crystal & functional & computed band gap of the first layer [eV] & computed band gap of the second layer [eV] \\
\hline
YSc₀.₅Lu₀.₅O₃/LaScO₃ (substrate: KNbO₃(001)) & a dielectric-dependent hybrid+SOC & 6.723 & 6.197 \\